DFT results

rhombohedral silver antimony ditelluride / r2SCAN meta-GGA / cell volume V (hexagonal axes) 339.8 Å³ / number of atoms in the cell 12
cubic MgAg2Cd (Fm-3m) / GGA-PBEsol / conventional cell volume 285.4 Å³ / number of formula units Z 4
monoclinic HfZrTi2O8 (Pm) / MACE-MPA-0 (machine-learned potential) / unit cell volume 232.7 Å³ / number of formula units Z 1
Au2TcBr6 (C2/c) / r²SCAN+rVV10 / unit-cell volume (36 atoms) 1042 Å³ / volume per atom 28.94 Å³
SrSn2Si2 (P-3m1) / GGA-PBE / conventional cell volume 136.9 Å³ / number of formula units Z 1
tetragonal NiCu2 (I4/mmm) / GGA-PBEsol / volume of the unit cell 65.62 Å³ / number of atoms in the cell 6
monoclinic chromium(II) pyrophosphate (P2_1/c) / PET-OMat-S (machine-learned potential) / unit-cell volume 266.3 Å³ / number of formula units Z 2
orthorhombic Cs2AgAsTe4 (Fddd) / r²SCAN+rVV10 / volume of the unit cell (Z = 8) 2477 Å³ / volume per atom 38.70 Å³
orthorhombic CsAuZnTe2 (Cmme) / DFT-LDA / unit cell volume (Z = 4) 635.8 Å³ / volume per atom 31.79 Å³
CaAu (Cmcm) / r²SCAN+rVV10 / unit cell volume (Z = 4) 198.0 Å³
orthorhombic W2Mo4CoRu3 (Amm2) / r²SCAN+rVV10 / volume of the unit cell (20 atoms) 295.3 Å³
orthorhombic Zr3TiIn (Cmcm) / r2SCAN meta-GGA / conventional cell volume 433.2 Å³ / number of formula units Z 4 / volume per atom 21.66 Å³